1. rhombohedral Ho1 S2 Tl1 (No. 166): r2SCAN+rVV10 shifted to the HSE06 gap (remark: 4f levels left out) calculated onset above band gap 1.27 eV, onset of direct absorption at 10 per μm 3.68 eV, direct absorption at 589 nm 0.00 per μm, efficiency of an ideal solar cell 0.5 μm thick by direct absorption 1.4 %
2. monoclinic Cd2 Fr2 O3 (No. 12): r2SCAN shifted to the HSE06 gap calculated onset above band gap 0.05 eV, onset of direct absorption at 10 per μm 3.13 eV, direct absorption at 589 nm 2.1 per μm, efficiency of an ideal solar cell 0.5 μm thick by direct absorption 21.4 %
3. monoclinic Cs2 Ir1 O12 Pa3 (No. 12): r2SCAN shifted to the HSE06 gap calculated onset above band gap 0.03 eV, onset of direct absorption at 10 per μm 2.58 eV, direct absorption at 589 nm 7.8 per μm, efficiency of an ideal solar cell 0.5 μm thick by direct absorption 27.7 %
4. monoclinic Pu1 Rb3 Sc2 Se6 (No. 12): r2SCAN+rVV10 shifted to the HSE06 gap calculated onset above band gap 0.75 eV, onset of direct absorption at 10 per μm 3.53 eV, direct absorption at 589 nm 0.00 per μm, efficiency of an ideal solar cell 0.5 μm thick by direct absorption 5.1 %
5. orthorhombic Ge1 K2 S5 Ti1 (No. 36): r2SCAN+rVV10 shifted to the HSE06 gap calculated onset above band gap 0.58 eV, onset of direct absorption at 10 per μm 3.11 eV, direct absorption at 589 nm 0.50 per μm, efficiency of an ideal solar cell 0.5 μm thick by direct absorption 13.7 %
6. tetragonal Co1 Mg30 Nb1 O32 (No. 123): r2SCAN+U shifted to the HSE06 gap calculated onset above band gap 0.10 eV, onset of direct absorption at 10 per μm 6.49 eV, direct absorption at 589 nm 0.00 per μm, efficiency of an ideal solar cell 0.5 μm thick by direct absorption 4.6 %
7. triclinic Cu1 F6 U1 (No. 2): r2SCAN+U shifted to the HSE06 gap calculated onset above band gap 0.01 eV, onset of direct absorption at 10 per μm 2.08 eV, efficiency of an ideal solar cell 0.5 μm thick by direct absorption 19.7 %
8. monoclinic Ba1 P1 Sb2 (No. 12): r2SCAN+rVV10 shifted to the HSE06 gap calculated onset above band gap 0.92 eV, onset of direct absorption at 10 per μm 1.34 eV, direct absorption at 589 nm 40 per μm, efficiency of an ideal solar cell 0.5 μm thick by direct absorption 2.0 %
9. monoclinic Br6 Ca1 Pu2 (No. 12): r2SCAN+rVV10 shifted to the HSE06 gap calculated onset above band gap 0.05 eV, onset of direct absorption at 10 per μm 1.44 eV, direct absorption at 589 nm 15 per μm, efficiency of an ideal solar cell 0.5 μm thick by direct absorption 31.5 %
10. monoclinic As4 Ba3 Ge2 (No. 15): r2SCAN+rVV10 shifted to the HSE06 gap calculated onset above band gap 0.28 eV, onset of direct absorption at 10 per μm 1.80 eV, direct absorption at 589 nm 16 per μm, efficiency of an ideal solar cell 0.5 μm thick by direct absorption 24.8 %
11. RbZnRuBr6 (P312): r2SCAN+rVV10 shifted to the HSE06 gap calculated onset above band gap 0.11 eV, onset of direct absorption at 10 per μm 3.31 eV, direct absorption at 589 nm 9.2 per μm, efficiency of an ideal solar cell 0.5 μm thick by direct absorption 14.3 %
12. monoclinic In1 Mo1 O6 Sr2 (No. 14): r2SCAN+U shifted to the HSE06 gap calculated onset above band gap 0.26 eV, onset of direct absorption at 10 per μm 3.94 eV, direct absorption at 589 nm 4.8 per μm, efficiency of an ideal solar cell 0.5 μm thick by direct absorption 12.8 %